First-principles data

K3CmBr6 (space group P21/c) / r2SCAN+rVV10 / site moments (Cm) 6.74 μB
ordered Hf0.375Zr0.5Ti0.125 (space group Pmm2, orthorhombic) / r2SCAN / site moments (Ti) 0.44 μB
Fe3NiRh2 (space group Cmmm, orthorhombic) / r2SCAN / site moments (Ni) 0.92 μB
FrEuCl3 (space group P4/mbm, tetragonal) / r2SCAN+rVV10 / site moments (Eu) 6.85 μB
Ta6VFe (space group I4/mmm, tetragonal) / r2SCAN / site moments (V) 1.04 μB
Sc5In2Sb (space group I4/mcm, tetragonal) / r2SCAN / site moments (Sb) -0.05 μB
V6GeSi (space group Pm-3) / r2SCAN / site moments (V) 0.16 μB
Ce2Th3PuP6 (space group C2/m, monoclinic) / r2SCAN / site moments (Ce) -0.90 μB / site moments (Pu) 4.89 μB